Calculated properties

Formula & Space group & Case & Method & Lattice thermal conductivity in its best direction at 300 K by the Boltzmann equation in HSE06 [W/(m K)] & Mean lattice thermal conductivity with one isotope of each element at 300 K by the Boltzmann equation in HSE06 [W/(m K)] & Share of the heat-carrying phonons' scattering that is by four-phonon collisions at 300 K by the Boltzmann equation in HSE06 [%] & Free path beyond which half of the heat is carried at 300 K by the Boltzmann equation in HSE06 [nm] & Lattice thermal conductivity along a at 300 K by the Boltzmann equation in HSE06 [W/(m K)] & Lattice thermal conductivity along b at 300 K by the Boltzmann equation in HSE06 [W/(m K)] \\
\hline
SiPS & Pbam & temperature: 300 & HSE06 & 29.07 & 16.59 & 16.6 & 46.9 & 10.10 & 10.09 \\
ZnB2O4 & I-4 & temperature: 300, grain: 20 & HSE06 & 29.68 & 30.59 & 3.9 & 235.4 & 29.09 & 29.09 \\